First-principles data

monoclinic SrMnSi₂O₆ [C2, monoclinic] by r2SCAN+U → cell volume V 510.8 Å³, number of atoms in the cell 40
cubic LiTi₂Se₄ (lithium titanium selenide) [Fd3̄m, cubic] by MACE-MPA-0 (machine-learned potential) → cell volume V (Z = 8) 1240 Å³, volume per atom 22.14 Å³
tetragonal Al₃N₂Sb [I4̄m2, tetragonal] by DFT-PBEsol → cell volume V 186.8 Å³, number of formula units Z 2, volume per atom 15.56 Å³
Cs4RbCuO2S [P4/mmm] by MACE-MPA-0 (machine-learned potential) → cell volume V (Z = 1) 318.6 Å³, volume per atom 35.41 Å³